r²SCAN gives YScWO6 in P-31c a nearest-neighbour bond length d(W–O) of 1.92 angstrom, a nearest-neighbour bond length d(Sc–O) of 2.09 angstrom and a nearest-neighbour bond length d(Y–O) of 2.30 angstrom.
r²SCAN gives Ba2Ca(HPO4)2(H2PO4)2 in P21/c an average electron effective mass of 0.50 m_0.
r²SCAN predicts that orthorhombic Au2LaSrGe2 in Imm2 has a spectral width of the indefinite-permittivity range of 0.00 eV and an average imaginary part of the interband relative permittivity (800–2500 nm) of 25.
r2SCAN+rVV10 with HSE06 band edges predicts that a Cr dopant on a Mg site in tetragonal ordered Mg0.5Hg0.5Se in P-4m2 (remark: further charges may be stable) has a (+2/+1) charge transition level above the VBM of 0.32 eV, a (+2/+1) charge transition level below the CBM of 1.19 eV, a (+1/0) charge transition level above the VBM of 0.90 eV and a (+1/0) charge transition level below the CBM of 0.61 eV.
r²SCAN gives Y2PtCu in Pmn21 a R at λ = 450 nm of 42 %, a R at λ = 550 nm of 46 %, a R at λ = 633 nm of 56 % and a R at λ = 650 nm of 58 %.
r²SCAN gives tetragonal Sn2Cu2La in I4/mmm an avg. Bader vol. (La) of 23.9 Å³, an avg. Bader vol. (Cu) of 16.7 Å³ and an avg. Bader vol. (Sn) of 25.6 Å³.
r2SCAN+rVV10 with HSE06 band edges gives monolayer MoSSe (S side down) on PdBi2 (remark: this method failed a lab check: a barrier's change between two contacts, against spectra) an electron Schottky barrier of 0.187 eV and a hole Schottky barrier of 1.761 eV.
r2SCAN with spin–orbit coupling predicts that orthorhombic NiTaB2 in Pnma (remark: The undoped crystal's own electrons and holes change the coefficient by 10 μV/K or more up to 10²¹ per cm³ at 300 K, up to 10²¹ at 600 K and up to 10²¹ at 900 K, and the second set's often at heavier doping and lower temperature too. Those values hang on the overlap, and on giving electrons and holes the same relaxation time. r2SCAN can close a real gap. HSE06 gives these bands no gap) has a thermopower S (undoped, c direction, 300 K) of 10 uV/K, a thermopower S (undoped, c direction, 600 K) of 12 uV/K and a thermopower S (undoped, c direction, 900 K) of 10 uV/K.
r2SCAN+rVV10 with HSE06 band edges gives the orthorhombic Sb2S3 (100)/tetragonal BaO2 (001) interface a valence-band offset (Sb2S3 minus BaO2) of 0.215 eV and a conduction-band offset (Sb2S3 minus BaO2) of -1.86 eV.
r2SCAN+rVV10 predicts that orthorhombic ordered FeTe0.75Se0.25 in Imm2 has a computed band gap with SOC of 0.00 eV.
r²SCAN gives tetragonal AuPt2Hf in P4/mmm an ε1 at 633 nm of 16 and a dielectric loss factor ε″ at 633 nm wavelength of 20.
r2SCAN+rVV10 gives the TiN (001)–B-terminated AlB2 (10−14) interface (remark: this method failed its lab check) an interface separation energy of 1.69 J/m², a work of adhesion Wad (at most 2γ_metal) of 1.69 J/m² and a θc of 93 deg.
r²SCAN gives orthorhombic SnZn2AuSr in Imm2 a density of states at the Fermi energy including spin-orbit interaction of 0.41 per eV per atom.
r²SCAN predicts that cubic Mg2Sr in Fd-3m has a shear modulus G of 17.1 GPa, a tensile modulus of 42.3 GPa, a Poisson ratio (ν) of 0.24, a density of 2.40 g/cm3, a B of 26.9 GPa and a universal elastic anisotropy index of 0.45.
HSEsol gives rutile TiO2 in P42/mnm a computed minimum direct band gap of 3.43 eV. Experiment gives it a smallest direct gap of 3.2 eV (rutile).
HSE06 with spin–orbit coupling predicts that NbCoSn in F-43m has a ratio of electrical conductivity to relaxation time at 900 K without doping of 0.0045 ×10¹⁸ per Ω m s.